Simulation summary

monoclinic Mg3BiSb [P21/m, no. 11] by r2SCAN+rVV10 -> energy above the convex hull 31 meV atom⁻¹, cohesion energy 2.53 eV atom⁻¹, volumetric mass density 4.53 g cm⁻³, energy of formation including the spin-orbit interaction -0.356 eV atom⁻¹